Computed values

Task: estimate the r2SCAN+rVV10 result for amorphous (Al0.79Y0.21)2O3 (remark: a learned potential made the glass; this method failed its lab check; its conductivities tend to be low).
Answer: kAF (T = 300 K) 1.21 W/mK and thermal diffusivity (300 K) 0.506 mm²/s